Compound & Symmetry & Functional & Magnetic moment [μ_B/atom] \\
\hline
trigonal InCrWO6 (indium chromium tungsten oxide) & P-31c & r²SCAN+U & 0.00 \\
tetragonal BaCrNiAs2 (barium chromium nickel arsenide) & I-4m2 & vdW-DF-cx & 0.40 \\